First-principles data

## HfTi2Ni9 [#194], double counting: fixed, bands: pbesol, kelvin: 600
PBEsol+DMFT at 600 K with a fixed double counting, paramagnetic results
band gap of the paramagnetic state from DMFT: 0.0 eV
DMFT mass renormalization: 1.24
electronic specific heat coefficient γ per formula unit from dynamical mean-field theory: 12.2 mJ/(mol K²)
maximum persistent local magnetic moment along one axis in the paramagnetic state (DMFT): 0.06 μB
largest DMFT instantaneous local moment m_inst along the spin quantisation axis: 1.61 μB

## MnPd4Ag [#123], double counting: fixed, bands: r2scan, kelvin: 600
r²SCAN+DMFT at 600 K with a fixed double counting, paramagnetic results
band gap of the paramagnetic state from DMFT: 0.0 eV
maximum persistent local magnetic moment along one axis in the paramagnetic state (DMFT): 4.10 μB
largest DMFT instantaneous local moment m_inst along the spin quantisation axis: 4.19 μB

## Nb3AlC [#63]
PBEsol+DMFT at 600 K with a fixed double counting, paramagnetic results
band gap of the paramagnetic state from DMFT: 0.0 eV
DMFT mass renormalization: 1.10
electronic specific heat coefficient γ per formula unit from dynamical mean-field theory: 5.5 mJ/(mol K²)
largest DMFT instantaneous local moment m_inst along the spin quantisation axis: 1.71 μB
maximum persistent local magnetic moment along one axis in the paramagnetic state (DMFT): 0.10 μB

## Ta2Cr2C3 [R-3m], double counting: fixed, bands: pbesol, kelvin: 600
PBEsol+DMFT at 600 K with a fixed double counting, paramagnetic results
band gap of the paramagnetic state from DMFT: 0.0 eV
DMFT mass renormalization: 1.85
electronic specific heat coefficient γ per formula unit from dynamical mean-field theory: 16.3 mJ/(mol K²)
long-time μ_loc (DMFT): 0.81 μB
DMFT instantaneous local magnetic moment: 2.19 μB

## CuV2Se4 [#227], double counting: fixed, kelvin: 600
PBEsol+DMFT at 600 K with a fixed double counting, paramagnetic results
band gap of the paramagnetic state from DMFT: 0.0 eV
DMFT mass renormalization: 3.00
electronic specific heat coefficient γ per formula unit from dynamical mean-field theory: 48.2 mJ/(mol K²)
maximum persistent local magnetic moment along one axis in the paramagnetic state (DMFT): 1.70 μB
largest DMFT instantaneous local moment m_inst along the spin quantisation axis: 2.32 μB

## LiCa2NiN2 [P42/mnm], double counting: fixed, bands: pbesol, kelvin: 600
PBEsol+DMFT at 600 K with a fixed double counting, paramagnetic results
band gap of the paramagnetic state from DMFT: 1.1 eV
maximum persistent local magnetic moment along one axis in the paramagnetic state (DMFT): 0.89 μB
largest DMFT instantaneous local moment m_inst along the spin quantisation axis: 1.11 μB

## Heusler Co2FeSn [#225]
PBEsol+DMFT at 600 K with a fixed double counting, paramagnetic results
band gap of the paramagnetic state from DMFT: 0.0 eV
largest DMFT instantaneous local moment m_inst along the spin quantisation axis: 2.81 μB
maximum persistent local magnetic moment along one axis in the paramagnetic state (DMFT): 2.64 μB

## Ba10Cu5O17 [Immm], u: 8.2, double counting: following, bands: r2scan, kelvin: 600
r²SCAN+DMFT at 600 K with U = 8.2 eV, paramagnetic results
band gap of the paramagnetic state from DMFT: 0.0 eV
DMFT mass renormalization: 1.19
electronic specific heat coefficient γ per formula unit from dynamical mean-field theory: 10.8 mJ/(mol K²)
maximum persistent local magnetic moment along one axis in the paramagnetic state (DMFT): 0.12 μB
largest DMFT instantaneous local moment m_inst along the spin quantisation axis: 0.941 μB